r²SCAN run on Sr₂ScRh₄As₃ in P4̄m2, #115 finished: mean Bader charge (Sr) = 1.36 e, mean Bader charge (Sc) = 1.49 e, mean Bader charge (Rh) = -0.67 e, mean Bader charge (As) = -0.51 e
r²SCAN run on TaRuRhZn in F4̄3m, #216 finished: mean Bader charge (Ta) = 1.46 e, mean Bader charge (Ru) = -0.82 e, mean Bader charge (Rh) = -0.94 e, mean Bader charge (Zn) = 0.30 e
r²SCAN run on Rh2GaAl in P4/mmm finished: mean Bader charge (Rh) = -1.35 e, mean Bader charge (Ga) = 0.64 e, mean Bader charge (Al) = 2.07 e
r²SCAN run on Y₇Ir₂Te₂ in Imm2, #44 finished: mean Bader charge (Y) = 1.38 e, mean Bader charge (Ir) = -3.17 e, mean Bader charge (Te) = -1.65 e
r²SCAN run on Li₄Y₃NpSe₈ in R3̄m, #166 finished: mean Bader charge (Li) = 0.91 e, mean Bader charge (Y) = 1.96 e, mean Bader charge (Np) = 1.78 e, mean Bader charge (Se) = -1.41 e
r²SCAN run on VCo₂Zn in P4/mmm, #123 finished: mean Bader charge (V) = 1.02 e, mean Bader charge (Co) = -0.55 e, mean Bader charge (Zn) = 0.07 e
r²SCAN run on YFe5B2 in Immm finished: mean Bader charge (Y) = 1.64 e, mean Bader charge (Fe) = 0.06 e, mean Bader charge (B) = -0.97 e
r²SCAN run on In₄Ga₃Sn₂ in C2/c, #15 finished: mean Bader charge (In) = 0.12 e, mean Bader charge (Ga) = -0.08 e, mean Bader charge (Sn) = -0.11 e
r²SCAN run on FrRa₂Nb₃O₁₀ in P4/mmm, #123 finished: mean Bader charge (Fr) = 0.92 e, mean Bader charge (Ra) = 1.63 e, mean Bader charge (Nb) = 2.80 e, mean Bader charge (O) = -1.26 e
r2SCAN+rVV10 run on Ba₃Pd₂P₃ in Cmcm, #63 finished: mean Bader charge (Ba) = 1.27 e, mean Bader charge (Pd) = -0.48 e, mean Bader charge (P) = -0.95 e
r2SCAN+rVV10 run on Ba₄Bi₆Se₁₃ in P2₁/m, #11 finished: mean Bader charge (Ba) = 1.45 e, mean Bader charge (Bi) = 1.14 e, mean Bader charge (Se) = -0.97 e